First-principles data

When TaPd2Pt5 (space group I4/mmm) is calculated with r2SCAN, the total DOS at the Fermi energy calculated with SOC is 0.89 per eV per atom.
We ran r2SCAN on Ta3MoS6 (space group P6322) and found that its total DOS at the Fermi energy calculated with SOC is 0.11 per eV per atom.